DFT-r2SCAN run on YNiPdSn (F-43m) finished: ε2^inter(0.5 eV) = 52, ε2^inter(0.75 eV) = 36, ε2^inter(1 eV) = 28, ε2^inter(1.25 eV) = 25, ε2^inter(1.5 eV) = 21, ε2^inter(2 eV) = 17
DFT-r2SCAN run on LaYGa2 (P4/mmm) finished: ε2^inter(0.5 eV) = 5.3, ε2^inter(0.75 eV) = 21, ε2^inter(1 eV) = 42, ε2^inter(1.25 eV) = 47, ε2^inter(1.5 eV) = 36, ε2^inter(2 eV) = 29